Computed values

formula; symmetry; case; functional; remark; photodiode electron mobility μn [cm²/Vs]; hole mobility in the photodiode [cm²/Vs]
Ag2GeMgTe4; I-42m; wavelength: 780, thickness: 2000, diameter: 20, bias: 3, gap: HSE06, bands: hse06; AMSET (on HSE06's bands); -; 1093.8; 192.9
Bi2MoO6; Pca2_1; -; AMSET (on r²SCAN's bands); -; 3.9; 1.9
theta-aluminium oxide; -; -; AMSET (on r²SCAN's bands); -; 234.7; 12.6
GaLaO6SnSr; P2_1; wavelength: 248, thickness: 2000, diameter: 50, bias: 3, gap: HSE06, bands: semilocal, shift: 0.28; AMSET (on r²SCAN's bands); with an input set by hand; 75.6; 5.3
CdGe2MgP4; I-4; -; AMSET (on r²SCAN's bands); -; 396.4; 221.7